Compound  Space group  Theory  Result
CoIr$_6$Pt  C2/m  DFT-r2SCAN  elastic constant C$_{11}$ 594 GPa; elastic constant C$_{12}$ 241 GPa; elastic constant C$_{13}$ 187 GPa; elastic constant C$_{22}$ 524 GPa; elastic constant C$_{23}$ 241 GPa; elastic constant C$_{33}$ 576 GPa
Na2FeU2(C2O4)6·4H2O  P-1  r²SCAN+U  elastic constant C$_{45}$ -3.9 GPa; elastic constant C$_{46}$ -1.7 GPa; elastic constant C$_{56}$ -0.2 GPa
WTeBr$_9$  P2$_1$/m  r²SCAN+U+rVV10  elastic constant C$_{46}$ 1.3 GPa
HfZr$_3$C$_3$N  R3m  DFT-r2SCAN  elastic constant C$_{11}$ 491 GPa; elastic constant C$_{12}$ 117 GPa; elastic constant C$_{13}$ 120 GPa; elastic constant C$_{33}$ 479 GPa; elastic constant C$_{44}$ 188 GPa; elastic constant C$_{14}$ -2.9 GPa
Ba$_2$CuIn$_3$  Cm  DFT-r2SCAN  elastic constant C$_{11}$ 50.3 GPa; elastic constant C$_{12}$ 25.4 GPa; elastic constant C$_{13}$ 19.3 GPa; elastic constant C$_{22}$ 65.1 GPa; elastic constant C$_{23}$ 23.8 GPa; elastic constant C$_{33}$ 63.2 GPa
KCuS  Pnma  r²SCAN+rVV10  elastic constant C$_{11}$ 20.8 GPa; elastic constant C$_{12}$ 16.9 GPa; elastic constant C$_{13}$ 19.1 GPa; elastic constant C$_{22}$ 39.6 GPa; elastic constant C$_{23}$ 18.1 GPa; elastic constant C$_{33}$ 21.1 GPa
BaCa$_2$LaRh  P4/mmm  DFT-r2SCAN  elastic constant C$_{11}$ 41.2 GPa; elastic constant C$_{12}$ 8.8 GPa; elastic constant C$_{13}$ 20.9 GPa; elastic constant C$_{33}$ 71.8 GPa; elastic constant C$_{44}$ 16.8 GPa; elastic constant C$_{66}$ 9.0 GPa
Sr2HfTiO6  Fm-3m  DFT-r2SCAN  elastic constant C$_{11}$ 355 GPa; elastic constant C$_{12}$ 95.4 GPa; elastic constant C$_{44}$ 98.6 GPa
C$_2$H$_5$CdN$_3$O$_5$S  P$\bar{1}$  r²SCAN+rVV10  elastic constant C$_{24}$ 6.1 GPa; elastic constant C$_{25}$ -1.9 GPa; elastic constant C$_{26}$ 0.6 GPa; elastic constant C$_{34}$ 1.0 GPa; elastic constant C$_{35}$ -5.0 GPa; elastic constant C$_{36}$ -8.1 GPa
MnNi$_2$Ir  I$\bar{4}$m2  DFT-r2SCAN  elastic constant C$_{11}$ 300 GPa; elastic constant C$_{12}$ 178 GPa; elastic constant C$_{13}$ 163 GPa; elastic constant C$_{33}$ 317 GPa; elastic constant C$_{44}$ 143 GPa; elastic constant C$_{66}$ 157 GPa
Ca$_2$FeRhO$_6$  P$\bar{1}$  r²SCAN+U  elastic constant C$_{44}$ 66.2 GPa; elastic constant C$_{55}$ 76.5 GPa; elastic constant C$_{66}$ 73.6 GPa; elastic constant C$_{14}$ 2.0 GPa; elastic constant C$_{15}$ 13.2 GPa; elastic constant C$_{16}$ -14.5 GPa
ScFe$_2$Pd$_9$  P4/mmm  DFT-r2SCAN  elastic constant C$_{11}$ 232 GPa; elastic constant C$_{12}$ 148 GPa; elastic constant C$_{13}$ 149 GPa; elastic constant C$_{33}$ 233 GPa; elastic constant C$_{44}$ 93.4 GPa; elastic constant C$_{66}$ 93.2 GPa
LiTaO$_3$  Pnma  DFT-r2SCAN  elastic constant C$_{11}$ 471 GPa; elastic constant C$_{12}$ 21.9 GPa; elastic constant C$_{13}$ 90.7 GPa; elastic constant C$_{22}$ 57.7 GPa; elastic constant C$_{23}$ 37.4 GPa; elastic constant C$_{33}$ 264 GPa
MgIn$_2$Ga  P4/mmm  DFT-r2SCAN  elastic constant C$_{11}$ 68.4 GPa; elastic constant C$_{12}$ 37.8 GPa; elastic constant C$_{13}$ 40.0 GPa; elastic constant C$_{33}$ 65.6 GPa; elastic constant C$_{44}$ 10.7 GPa; elastic constant C$_{66}$ 13.7 GPa
C$_{26}$H$_{19}$N$_3$O$_6$  C2  r²SCAN+rVV10  elastic constant C$_{44}$ 2.8 GPa; elastic constant C$_{55}$ 4.9 GPa; elastic constant C$_{66}$ 3.9 GPa; elastic constant C$_{15}$ 5.6 GPa; elastic constant C$_{25}$ 1.2 GPa; elastic constant C$_{35}$ 0.7 GPa
Ca4Au5Si3  Cm  DFT-r2SCAN  elastic constant C$_{11}$ 126 GPa; elastic constant C$_{12}$ 53.9 GPa; elastic constant C$_{13}$ 56.7 GPa; elastic constant C$_{22}$ 157 GPa; elastic constant C$_{23}$ 61.1 GPa; elastic constant C$_{33}$ 119 GPa
NiOTe  P4/nmm  DFT-r2SCAN  elastic constant C$_{11}$ 204 GPa; elastic constant C$_{12}$ 139 GPa; elastic constant C$_{13}$ 43.4 GPa; elastic constant C$_{33}$ 60.6 GPa; elastic constant C$_{44}$ 17.2 GPa; elastic constant C$_{66}$ 85.3 GPa
Ho$_5$Au$_2$Bi  I4/mcm  DFT-r2SCAN  elastic constant C$_{11}$ 102 GPa; elastic constant C$_{12}$ 52.7 GPa; elastic constant C$_{13}$ 54.5 GPa; elastic constant C$_{33}$ 91.7 GPa; elastic constant C$_{44}$ 41.5 GPa; elastic constant C$_{66}$ 16.9 GPa
CdIn$_4$P$_4$S  R3m  r²SCAN+rVV10  elastic constant C$_{11}$ 117 GPa; elastic constant C$_{12}$ 48.1 GPa; elastic constant C$_{13}$ 41.2 GPa; elastic constant C$_{33}$ 124 GPa; elastic constant C$_{44}$ 25.3 GPa; elastic constant C$_{14}$ -10.4 GPa
Ag$_2$TiF$_7$  C2/c  DFT-r2SCAN  elastic constant C$_{46}$ -3.1 GPa
Ca$_2$Ir$_2$Zn$_3$Ga  Cm  DFT-r2SCAN  elastic constant C$_{44}$ 52.9 GPa; elastic constant C$_{55}$ 23.0 GPa; elastic constant C$_{66}$ 24.8 GPa; elastic constant C$_{15}$ -2.8 GPa; elastic constant C$_{25}$ -0.3 GPa; elastic constant C$_{35}$ -1.8 GPa
Ba$_3$Zn$_6$Si$_4$TeO$_{20}$  C2/m  DFT-r2SCAN  elastic constant C$_{46}$ 4.4 GPa
AgZnCr$_4$S$_8$  F$\bar{4}$3m  DFT-r2SCAN  elastic constant C$_{11}$ 116 GPa; elastic constant C$_{12}$ 77.7 GPa; elastic constant C$_{44}$ 29.4 GPa
TaNiZn  P$\bar{6}$2m  DFT-r2SCAN  elastic constant C$_{11}$ 321 GPa; elastic constant C$_{12}$ 120 GPa; elastic constant C$_{13}$ 156 GPa; elastic constant C$_{33}$ 258 GPa; elastic constant C$_{44}$ 91.3 GPa